First-principles data

When HfNbGe2 (P4/mmm, tetragonal) is calculated with r2SCAN meta-GGA, the phonon-limited resistivity at 300 K is 58 μΩ cm.